First-principles data

Task: estimate the r2SCAN result for Mg2C [Fm-3m].
Answer: conventional cell volume (Z = 4) 158.8 Å³

Q: What does SevenNet-0 (machine-learned potential) give for Mg₄Hg₃S₆Se [R3m]?
A: The cell volume V (hexagonal axes) is 1063 Å³ and the number of formula units Z is 3.

Q: What does revTPSS give for brucite (Mg(OH)₂)?
A: The unit cell volume (5 atoms) is 40.60 Å³.

Task: estimate the WC result for Ge2Sb2Te5 [Cm].
Answer: volume of the conventional unit cell (Z = 2) 553.7 Å³ and volume per atom 30.76 Å³

Q: What does vdW-DF3-opt2 give for SrPtO3 [Cmcm]?
A: The unit cell volume (20 atoms) is 249.8 Å³.

Task: estimate the r2SCAN result for In₂Ga₂STe₅ [Cm].
Answer: unit cell volume 659.4 Å³ and number of formula units Z 2

Task: estimate the r2SCAN result for Nd2ZnO4 [I-4m2].
Answer: conventional cell volume 196.1 Å³ and number of formula units Z 2

Q: What does LDA give for beta-Ga₂O₃?
A: The unit cell volume (20 atoms) is 206.3 Å³ and the volume per atom is 10.32 Å³.

Q: What does r2SCAN+rVV10 give for Na2TiS3 [Imm2]?
A: The unit-cell volume (12 atoms) is 239.8 Å³.

Q: What does PBEsol give for TiAl [P4/nmm]?
A: The cell volume (4 atoms) is 64.39 Å³.

Q: What does r2SCAN give for Ti₁₁Mo₅N₁₅ [P4mm]?
A: The unit cell volume is 305.3 Å³ and the number of atoms in the cell is 31.

Task: estimate the r2SCAN result for Cs₃CaSn₂F₉ [P3̄m1].
Answer: unit cell volume 304.2 Å³, number of atoms in the cell 15 and volume per atom 20.28 Å³

Task: estimate the PBEsol result for Ga₅AlP₂Sb₄ [C2].
Answer: volume of the unit cell 610.5 Å³ and number of atoms in the cell 24

Task: estimate the SevenNet-l3i5 (machine-learned potential) result for Li₃SbS₄ [I4/mmm].
Answer: volume of the unit cell 287.3 Å³ and number of atoms in the cell 16

Task: estimate the r2SCAN result for Ti₂Pd₂Sn [R3̄m].
Answer: cell volume (hexagonal axes, Z = 3) 249.4 Å³

Task: estimate the rev-vdW-DF2 result for WSn2S3Te2Se [Cm].
Answer: volume of the unit cell 459.3 Å³ and number of formula units Z 2